Simulation summary

compound & symmetry & case & method & frequency below which heat is carried (50%) [cm-1] & frequency below which heat is carried (90%) [cm-1] \\
\hline
MnGaAlSe4 & I-4 & evaluated at temperature T = 300 K & r2SCAN+rVV10 & 38 & 84 \\
Mn2PS6 & P-31m & at 300 K & r2SCAN+rVV10 & 100 & 209 \\
ordered In0.75Al0.25N & Cm & evaluated at temperature T = 600 K & r2SCAN & 74 & 145 \\
Ba2CoSbO6 & I4/mmm & evaluated at temperature T = 300 K & r2SCAN+U & 74 & 260 \\